Simulation summary

crystal & space group & method & a-axis Seebeck coefficient αa (undoped, T = 900 K) [μV/K] & intrinsic c-axis thermopower at 900 K [μV/K] \\
\hline
Au₃S₃Sb & R3c & r2SCAN+SOC & -502 & -594 \\